triclinic AuB2CuS4 (space group No. 1) | PET-OMat-S (machine-learned potential) | unit cell volume (Z = 1) 137.3 Å³ | volume per atom 17.17 Å³
orthorhombic Cu3S3Sb (space group No. 19) | r2SCAN | unit cell volume 536.2 Å³ | number of formula units Z 4
hexagonal ordered Mg0.75Hg0.25O (space group No. 187) | LDA | unit cell volume 100.2 Å³ | number of atoms in the cell 8
cubic CdZr3 (space group No. 221) | r2SCAN | unit cell volume 88.20 Å³ | number of formula units Z 1